SevenNet-0 (machine-learned potential) run on Ta3Co2Rh3 (Cmmm) finished: bulk modulus = 210 GPa
DFT (r2SCAN) run on Cs4Mg3H10 (Cmce, orthorhombic) finished: bulk modulus = 21 GPa
PET-MAD-S 1.6 (machine-learned potential) run on LiGaTe2 (lithium gallium ditelluride) (R-3m, rhombohedral) finished: bulk modulus = 36 GPa
MACE-MPA-0 (machine-learned potential) run on Hf4AlN2Te (P-6m2) finished: bulk modulus = 150 GPa
DFT (r2SCAN) run on Zr6PdSn2 (P-62m, hexagonal) finished: bulk modulus = 117 GPa
DFT (r2SCAN) run on ScCrS3 (R-3) finished: bulk modulus = 94 GPa
hybrid DFT (HSE06) run on MgCaAuAg (F-43m, cubic) finished: bulk modulus = 54 GPa
DFT (r2SCAN) run on MnCoAl5 (P4/mmm, tetragonal) finished: bulk modulus = 109 GPa
DFT (r2SCAN) run on CaTiCl6 (R-3, rhombohedral) finished: bulk modulus = 21 GPa
r2SCAN+rVV10 run on BaAgScTe2Se (Cmcm, orthorhombic) finished: bulk modulus = 47 GPa
DFT (r2SCAN) run on RuTi2 (I4/mmm, tetragonal) finished: bulk modulus = 175 GPa
DFT (r2SCAN) run on TiIn2 (I41/amd) finished: bulk modulus = 87 GPa
PET-MAD-S 1.6 (machine-learned potential) run on ScZrTi2P2 (I4mm) finished: bulk modulus = 124 GPa
DFT (r2SCAN) run on Pd3Se2 (R32, rhombohedral) finished: bulk modulus = 98 GPa
DFT (r2SCAN) run on Ba2Pd6AgGe (C2/m, monoclinic) finished: bulk modulus = 72 GPa
r2SCAN+rVV10 run on Pb5Se6 (C2/m, monoclinic) finished: bulk modulus = 40 GPa